Calculated properties

* Al5 Rh1 Ti1 (No. 123): r2SCAN meta-GGA cell volume per atom 16.0 Å^3/atom
* Ag1 Cu2 Mg8 (No. 12): r2SCAN meta-GGA cell volume per atom 18.8 Å^3/atom
* ZrZnPbAl (Pmmm), -0.8% biaxial strain in the (001) plane: r2SCAN meta-GGA cell volume per atom 19.5 Å^3/atom
* Ba1 Ce1 Cu1 S2 Te1 (No. 63): r2SCAN+rVV10 cell volume per atom 28.7 Å^3/atom
* B4 Nb1 (No. 71): HSE06 hybrid DFT cell volume per atom 9.0 Å^3/atom
* In2 Lu1 N5 Sc2 (No. 44): r2SCAN meta-GGA cell volume per atom 12.3 Å^3/atom
* Hf3Cu2AgS8 (R-3m): r2SCAN meta-GGA cell volume per atom 20.1 Å^3/atom
* Hf1 O6 Ta1 V1 (No. 102): r2SCAN meta-GGA cell volume per atom 11.6 Å^3/atom